Computed values

[DFT (r2SCAN)] cubic PbZr₃O₄F₆ in Fm3̄m, No. 225: O quadrupolar asymmetry parameter η_Q = 0.00, magnitude of e²qQ/h at the O site = 0.673 MHz, highest NQR transition frequency for O = 0.202 MHz, V_zz at the F nucleus = 8.40 ×10²¹ V/m², F quadrupolar asymmetry parameter η_Q = 0.08
[DFT (r2SCAN)] tetragonal Sc₄FePt₃ in P4/mmm, No. 123: Fe quadrupolar asymmetry parameter η_Q = 0.00
[DFT (r2SCAN)] rhombohedral NaIn(CO₃)₂ in R3̄, No. 148: C quadrupolar asymmetry parameter η_Q = 0.00, V_zz at the O nucleus = 12.6 ×10²¹ V/m², O quadrupolar asymmetry parameter η_Q = 0.91, magnitude of e²qQ/h at the O site = 7.82 MHz, highest NQR transition frequency for O = 2.10 MHz
[DFT (r2SCAN)] HfCo2Au in P4/mmm: Hf quadrupolar asymmetry parameter η_Q = 0.00, V_zz at the Co nucleus = -1.04 ×10²¹ V/m²
[DFT (r2SCAN)] LiGdCu2P2 in P-3m1: Cu quadrupolar asymmetry parameter η_Q = 0.00, magnitude of e²qQ/h at the Cu site = 18.0 MHz, highest NQR transition frequency for Cu = 9.02 MHz, V_zz at the P nucleus = -0.04 ×10²¹ V/m²
[DFT (r2SCAN)] Hf2FeAu in P4/mmm: Hf quadrupolar asymmetry parameter η_Q = 0.00, V_zz at the Fe nucleus = 1.98 ×10²¹ V/m², Fe quadrupolar asymmetry parameter η_Q = 0.00
[DFT (r2SCAN)] triclinic Pt₁₃B₂ in P1̄, No. 2: B quadrupolar asymmetry parameter η_Q = 0.82, magnitude of e²qQ/h at the B site = 0.506 MHz, highest NQR transition frequency for B = 0.280 MHz
[DFT (r2SCAN)] Lu2MnS4 in Fd-3m: S quadrupolar asymmetry parameter η_Q = 0.00, magnitude of e²qQ/h at the S site = 6.02 MHz, highest NQR transition frequency for S = 3.01 MHz